First-principles data

Crystal  Symmetry  Theory  Result
MgSc2Te4  R-3m  rVV10  unit cell volume (hexagonal axes, 21 atoms) 623.4 Å³; volume per atom 29.69 Å³
CoNi2  P-3m1  DFT (r2SCAN)  unit cell volume (3 atoms) 31.74 Å³